{"formula": "Co5Ba2P4", "sg": "C2/m, #12", "xc": "DFT (r2SCAN)", "elastic shear modulus [GPa]": 55, "E-modulus [GPa]": 137}
{"formula": "IrCoScSi2", "sg": "I-4m2, #119", "xc": "DFT (r2SCAN)", "hyperbolic spectral bandwidth Δ(ħω) [eV]": 0.00, "absorptive part ε2 of the interband dielectric function averaged from 800 to 2500 nm": 29}
{"formula": "NiTi4Hf2Sb", "sg": "Pm, #6", "xc": "DFT (r2SCAN)", "average distance from the Ni site to its 12 nearest neighbors [Å]": 2.884}
{"formula": "Sc2Fe", "sg": "I4/mmm", "xc": "DFT (r2SCAN)", "principal component of the electric field gradient at the scandium site [×10²¹ V/m²]": 0.58, "EFG asymmetry (Sc)": 0.01, "magnitude of the Sc quadrupole coupling constant [MHz]": 3.11, "maximum scandium nuclear quadrupole resonance (NQR) frequency [MHz]": 0.666, "principal component of the electric field gradient at the iron site [×10²¹ V/m²]": 1.43, "EFG asymmetry (Fe)": 0.02}
{"formula": "zircon-type hafnium orthosilicate", "case": "Ti at the Si position (Ti_{Si})", "xc": "r²SCAN with HSE06 band edges", "remark": "further charges may be stable", "unpaired-spin count for q = 0": 0.00, "unpaired-spin count for q = -1": 1, "unpaired-spin count for q = -2": 2}
{"formula": "Rh6YSi4", "sg": "P-6m2, #187", "xc": "DFT (r2SCAN)", "elastic shear modulus [GPa]": 98.4, "E-modulus [GPa]": 257, "lateral contraction ratio ν": 0.31, "density [g cm⁻³]": 8.60, "bulk modulus [GPa]": 220, "universal elastic anisotropy index": 0.19}
{"formula": "ordered Mg0.2Hg0.8S", "sg": "I-4m2, #119", "xc": "r²SCAN+rVV10", "linear pressure coefficient of Eg [meV/GPa]": 25.3, "calculated derivative of the band gap with respect to ln V [eV]": -1.56, "calculated direct band gap deformation potential ∂Eg,dir/∂ln V [eV]": -1.56, "bulk modulus [GPa]": 61.6}
{"formula": "SrNiTiP3O12", "sg": "R3, #146", "xc": "r²SCAN+U", "Pugh's ductility index (B/G)": 1.03, "longitudinal wave speed cL [km/s]": 5.81, "shear wave velocity [km/s]": 3.78, "average acoustic velocity [km/s]": 4.15, "Debye temp. [K]": 532, "minimum lattice thermal conductivity [W m-1 K-1]": 1.4}